{"formula": "Zr-Pd-Ag compound Zr8Pd3Ag", "sg": "P4/mmm, no. 123", "case": "(001) surface plane", "xc": "r2SCAN", "energy of fluorine adsorption with the regularized-restored SCAN (r²SCAN) functional [eV]": -2.201}
{"formula": "La2Ni2Cd", "sg": "Cmmm", "case": "(010) surface", "xc": "r2SCAN", "energy of fluorine adsorption with the regularized-restored SCAN (r²SCAN) functional [eV]": -2.607}